Mg3ZnTe4 (space group P3m1) by r2SCAN+rVV10 → unit-cell volume 216.6 Å³, number of atoms in the cell 8, volume per atom 27.08 Å³
CrW2Se4Te2 (space group P3m1, No. 156) by r2SCAN+rVV10 → cell volume V 202.2 Å³, number of formula units Z 1
BaB2H2 (space group P-3m1) by DFT-PBEsol → unit cell volume (5 atoms) 54.50 Å³
Ru4ThCsAs4 (space group P4/mmm, No. 123) by DFT-r2SCAN → conventional cell volume 215.9 Å³, number of formula units Z 1